Simulation summary

Sc4Pt2AgGa (R-3m) | r²SCAN | partial DOS of Sc 3d states at E$_F$ per eV and Sc atom 0.65 | partial DOS of Pt 5d states at E$_F$ per eV and Pt atom 0.22 | partial DOS of Ag 4d states at E$_F$ per eV and Ag atom 0.061 | partial DOS of Ga 4s states at E$_F$ per eV and Ga atom 0.033 | partial DOS of Ga 4p states at E$_F$ per eV and Ga atom 0.31
PtO (P42/mmc) | r²SCAN | partial DOS of Pt 5d states at E$_F$ per eV and Pt atom 0.19 | partial DOS of O 2p states at E$_F$ per eV and O atom 0.024
LaCo12B6 (R-3m) | r²SCAN | partial DOS of La 5d states at E$_F$ per eV and La atom 0.29 | partial DOS of La 4f states at E$_F$ per eV and La atom 0.076 | partial DOS of Co 3d states at E$_F$ per eV and Co atom 0.66 | partial DOS of B 2p states at E$_F$ per eV and B atom 0.17
Mg$_2$GaAs (No. 166) | r²SCAN | partial DOS of Ga 4s states at E$_F$ per eV and Ga atom 0.068 | partial DOS of Ga 4p states at E$_F$ per eV and Ga atom 0.72 | partial DOS of As 4s states at E$_F$ per eV and As atom 0.012 | partial DOS of As 4p states at E$_F$ per eV and As atom 0.055
BaSrZnGa (No. 160) | r2SCAN+rVV10 | partial DOS of Ba 5d states at E$_F$ per eV and Ba atom 0.61 | partial DOS of Sr 4d states at E$_F$ per eV and Sr atom 0.33 | partial DOS of Zn 3d states at E$_F$ per eV and Zn atom 0.011 | partial DOS of Ga 4s states at E$_F$ per eV and Ga atom 0.020 | partial DOS of Ga 4p states at E$_F$ per eV and Ga atom 0.62
NbWPd (P4/nmm) | r²SCAN | partial DOS of Nb 4d states at E$_F$ per eV and Nb atom 0.76 | partial DOS of W 5d states at E$_F$ per eV and W atom 0.28 | partial DOS of Pd 4d states at E$_F$ per eV and Pd atom 0.19
ZrTi$_4$N$_2$ (No. 166) | r²SCAN | partial DOS of Zr 4d states at E$_F$ per eV and Zr atom 1.42 | partial DOS of Ti 3d states at E$_F$ per eV and Ti atom 1.09 | partial DOS of N 2p states at E$_F$ per eV and N atom 0.086
Y$_4$Sb$_3$Te (No. 221) | r2SCAN+rVV10 | partial DOS of Y 4d states at E$_F$ per eV and Y atom 0.38 | partial DOS of Sb 5s states at E$_F$ per eV and Sb atom 0.002 | partial DOS of Sb 5p states at E$_F$ per eV and Sb atom 0.070 | partial DOS of Te 5s states at E$_F$ per eV and Te atom 0.003 | partial DOS of Te 5p states at E$_F$ per eV and Te atom 0.051
La$_3$V$_2$N$_6$ (No. 139) | r²SCAN | partial DOS of La 5d states at E$_F$ per eV and La atom 0.20 | partial DOS of La 4f states at E$_F$ per eV and La atom 0.054 | partial DOS of V 3d states at E$_F$ per eV and V atom 0.75 | partial DOS of N 2p states at E$_F$ per eV and N atom 0.065
CuSBr (No. 164) | r2SCAN+rVV10 | partial DOS of Cu 3d states at E$_F$ per eV and Cu atom 0.31 | partial DOS of S 3p states at E$_F$ per eV and S atom 0.33 | partial DOS of Br 4p states at E$_F$ per eV and Br atom 0.23
Hf$_2$Ni$_3$Ag (No. 99) | r²SCAN | partial DOS of Hf 5d states at E$_F$ per eV and Hf atom 0.40 | partial DOS of Ni 3d states at E$_F$ per eV and Ni atom 0.28 | partial DOS of Ag 4d states at E$_F$ per eV and Ag atom 0.022
Th$_2$Mn$_{12}$P$_7$ (No. 174) | r²SCAN | partial DOS of Th 6d states at E$_F$ per eV and Th atom 0.48 | partial DOS of Th 5f states at E$_F$ per eV and Th atom 0.28 | partial DOS of Mn 3d states at E$_F$ per eV and Mn atom 0.62 | partial DOS of P 3p states at E$_F$ per eV and P atom 0.090
La7Fe4C9 (C2/m) | r²SCAN | partial DOS of La 5d states at E$_F$ per eV and La atom 0.31 | partial DOS of La 4f states at E$_F$ per eV and La atom 0.041 | partial DOS of Fe 3d states at E$_F$ per eV and Fe atom 0.26 | partial DOS of C 2p states at E$_F$ per eV and C atom 0.060
Ba$_6$As$_3$O$_2$ (No. 139) | r2SCAN+rVV10 | partial DOS of Ba 5d states at E$_F$ per eV and Ba atom 0.17 | partial DOS of As 4s states at E$_F$ per eV and As atom 0.003 | partial DOS of As 4p states at E$_F$ per eV and As atom 1.70 | partial DOS of O 2p states at E$_F$ per eV and O atom 0.059
MgNiIrAl (No. 216) | r²SCAN | partial DOS of Ni 3d states at E$_F$ per eV and Ni atom 0.57 | partial DOS of Ir 5d states at E$_F$ per eV and Ir atom 0.39 | partial DOS of Al 3p states at E$_F$ per eV and Al atom 0.25
Rb$_5$Hg$_2$F$_{12}$ (No. 12) | r²SCAN | partial DOS of Hg 5d states at E$_F$ per eV and Hg atom 0.59 | partial DOS of F 2p states at E$_F$ per eV and F atom 0.20
La$_6$AgAl$_5$ (No. 65) | r²SCAN | partial DOS of La 5d states at E$_F$ per eV and La atom 0.92 | partial DOS of La 4f states at E$_F$ per eV and La atom 0.11 | partial DOS of Ag 4d states at E$_F$ per eV and Ag atom 0.16 | partial DOS of Al 3p states at E$_F$ per eV and Al atom 0.57
LaPd6Al12 (R-3m) | r²SCAN | partial DOS of La 5d states at E$_F$ per eV and La atom 0.71 | partial DOS of La 4f states at E$_F$ per eV and La atom 0.23 | partial DOS of Pd 4d states at E$_F$ per eV and Pd atom 0.14 | partial DOS of Al 3p states at E$_F$ per eV and Al atom 0.25
Mg$_8$CoSn$_2$ (No. 12) | r²SCAN | partial DOS of Co 3d states at E$_F$ per eV and Co atom 1.02 | partial DOS of Sn 5s states at E$_F$ per eV and Sn atom 0.035 | partial DOS of Sn 5p states at E$_F$ per eV and Sn atom 0.44
Ca$_4$Ni$_4$Sn$_3$ (No. 63) | r²SCAN | partial DOS of Ca 3d states at E$_F$ per eV and Ca atom 0.23 | partial DOS of Ni 3d states at E$_F$ per eV and Ni atom 0.61 | partial DOS of Sn 5s states at E$_F$ per eV and Sn atom 0.022 | partial DOS of Sn 5p states at E$_F$ per eV and Sn atom 0.46
ordered TiGe$_{0.5}$Si$_{1.5}$ (No. 59) | r²SCAN | partial DOS of Ti 3d states at E$_F$ per eV and Ti atom 0.48 | partial DOS of Ge 4s states at E$_F$ per eV and Ge atom 0.003 | partial DOS of Ge 4p states at E$_F$ per eV and Ge atom 0.055 | partial DOS of Si 3p states at E$_F$ per eV and Si atom 0.064
Th2B2C3 (Pnnm) | r²SCAN | partial DOS of Th 6d states at E$_F$ per eV and Th atom 0.18 | partial DOS of Th 5f states at E$_F$ per eV and Th atom 0.12 | partial DOS of B 2p states at E$_F$ per eV and B atom 0.12 | partial DOS of C 2p states at E$_F$ per eV and C atom 0.12
NiAuSb$_2$ (No. 164) | r²SCAN | partial DOS of Ni 3d states at E$_F$ per eV and Ni atom 0.42 | partial DOS of Au 5d states at E$_F$ per eV and Au atom 0.12 | partial DOS of Sb 5s states at E$_F$ per eV and Sb atom 0.071 | partial DOS of Sb 5p states at E$_F$ per eV and Sb atom 0.38
Sc3SbTe3 (I4132) | r2SCAN+rVV10 | partial DOS of Sc 3d states at E$_F$ per eV and Sc atom 0.078 | partial DOS of Sb 5s states at E$_F$ per eV and Sb atom 0.00 | partial DOS of Sb 5p states at E$_F$ per eV and Sb atom 0.049 | partial DOS of Te 5s states at E$_F$ per eV and Te atom 0.00 | partial DOS of Te 5p states at E$_F$ per eV and Te atom 0.038
ZrPd$_3$ (No. 194) | r²SCAN | partial DOS of Zr 4d states at E$_F$ per eV and Zr atom 0.39 | partial DOS of Pd 4d states at E$_F$ per eV and Pd atom 0.18
La$_2$Pt$_3$AgAs$_4$ (No. 115) | r²SCAN | partial DOS of La 5d states at E$_F$ per eV and La atom 0.28 | partial DOS of La 4f states at E$_F$ per eV and La atom 0.089 | partial DOS of Pt 5d states at E$_F$ per eV and Pt atom 0.22 | partial DOS of Ag 4d states at E$_F$ per eV and Ag atom 0.059 | partial DOS of As 4s states at E$_F$ per eV and As atom 0.026 | partial DOS of As 4p states at E$_F$ per eV and As atom 0.23
Y$_8$Ge$_3$AsTe$_4$ (No. 166) | r2SCAN+rVV10 | partial DOS of Te 5p states at E$_F$ per eV and Te atom 0.040
Ba$_2$Sr$_4$Sb$_3$F$_2$ (No. 139) | r2SCAN+rVV10 | partial DOS of Ba 5d states at E$_F$ per eV and Ba atom 1.75 | partial DOS of Sr 4d states at E$_F$ per eV and Sr atom 0.51 | partial DOS of Sb 5s states at E$_F$ per eV and Sb atom 0.004 | partial DOS of Sb 5p states at E$_F$ per eV and Sb atom 0.071 | partial DOS of F 2p states at E$_F$ per eV and F atom 0.035
Ba$_4$Y$_2$Cu$_5$FeO$_{14}$ (No. 65) | r2SCAN+U | partial DOS of Ba 5d states at E$_F$ per eV and Ba atom 0.013 | partial DOS of Y 4d states at E$_F$ per eV and Y atom 0.007 | partial DOS of Cu 3d states at E$_F$ per eV and Cu atom 0.14 | partial DOS of Fe 3d states at E$_F$ per eV and Fe atom 0.091 | partial DOS of O 2p states at E$_F$ per eV and O atom 0.24
Y$_4$PtPTe$_2$ (No. 10) | r2SCAN+rVV10 | partial DOS of Y 4d states at E$_F$ per eV and Y atom 0.84 | partial DOS of Pt 5d states at E$_F$ per eV and Pt atom 0.13 | partial DOS of P 3p states at E$_F$ per eV and P atom 0.093 | partial DOS of Te 5s states at E$_F$ per eV and Te atom 0.010 | partial DOS of Te 5p states at E$_F$ per eV and Te atom 0.099
NbZnGaAl (No. 119) | r²SCAN | partial DOS of Nb 4d states at E$_F$ per eV and Nb atom 0.89 | partial DOS of Zn 3d states at E$_F$ per eV and Zn atom 0.018 | partial DOS of Ga 4s states at E$_F$ per eV and Ga atom 0.014 | partial DOS of Ga 4p states at E$_F$ per eV and Ga atom 0.055 | partial DOS of Al 3p states at E$_F$ per eV and Al atom 0.27
SbAs3 (R-3m) | r2SCAN+rVV10 | partial DOS of Sb 5s states at E$_F$ per eV and Sb atom 0.017 | partial DOS of Sb 5p states at E$_F$ per eV and Sb atom 0.15 | partial DOS of As 4s states at E$_F$ per eV and As atom 0.022 | partial DOS of As 4p states at E$_F$ per eV and As atom 0.073